{"formula": "Mn₂FeAl", "sg": "#47", "xc": "r2SCAN", "ρλ figure of merit along the worst transport axis [×10⁻¹⁶ Ω m²]": 65.5}
{"formula": "Y₆Te₅S", "sg": "#12", "xc": "r2SCAN+rVV10", "ρλ figure of merit along the worst transport axis [×10⁻¹⁶ Ω m²]": 161}
{"formula": "La₂Rh₃ZnGe₄", "sg": "#115", "xc": "r2SCAN", "ρλ figure of merit along the worst transport axis [×10⁻¹⁶ Ω m²]": 35.2}
{"formula": "LaAgAs", "sg": "P63/mmc", "xc": "r2SCAN", "ρλ figure of merit along the worst transport axis [×10⁻¹⁶ Ω m²]": 25.0, "transport spin polarization [%]": 11}